1. AgGa₄Te₇ (Pmn2₁, No. 31): r2SCAN+rVV10 E above hull 105 meV/atom, cohesive energy (E_coh) 2.97 eV per atom, mass per unit volume 5.15 g/cm^3, ΔEf with SOC -0.232 eV per atom
2. HoErGeBr2 (P3m1): r2SCAN+rVV10 (remark: 4f levels left out) E above hull 0.0 meV/atom, mass per unit volume 6.70 g/cm^3